First-principles data

| compound | space group | functional | result |
|---|---|---|---|
| Ta2MnPd9 | P4/mmm | r²SCAN+rVV10 | conventional cell volume 179.5 Å³; number of atoms in the cell 12 |
| rhombohedral SbBN2 | No. 160 | PET-OMat-S (machine-learned potential) | conventional cell volume (hexagonal axes, Z = 3) 129.4 Å³; volume per atom 10.78 Å³ |
| tetragonal Hf2Sb | No. 139 | DFT-PBEsol | conventional cell volume 126.6 Å³; number of atoms in the cell 6 |
| cubic NiSe (nickel selenide) | No. 225 | DFT-PBEsol | conventional cell volume 117.9 Å³; number of formula units Z 4; volume per atom 14.74 Å³ |
| trigonal CdZn3Se2Te2 | No. 156 | Stillinger-Weber (force field) | conventional cell volume (8 atoms) 213.4 Å³ |
| tetragonal ReGa2Ge | No. 136 | DFT-PBE | conventional cell volume (Z = 4) 301.1 Å³; volume per atom 18.82 Å³ |
| A15 Ti3Hg | Pm-3n | DFT-PBEsol | conventional cell volume 134.3 Å³; number of atoms in the cell 8; volume per atom 16.78 Å³ |
| In3AuAl3Ge2 | P-62m | DFT-HSE06 | conventional cell volume 180.9 Å³; number of formula units Z 1 |
| antifluorite lithium telluride | - | DFT-PBE | conventional cell volume (12 atoms) 276.8 Å³; volume per atom 23.07 Å³ |
| hexagonal SrPd3B2 | No. 191 | DFT-r2SCAN | conventional cell volume 86.40 Å³; number of formula units Z 1 |
| trigonal AlBP2 | No. 164 | DFT (LDA) | conventional cell volume 106.9 Å³; number of atoms in the cell 8 |
| tetragonal AgMgSn | No. 107 | BEEF-vdW | conventional cell volume (Z = 2) 134.3 Å³ |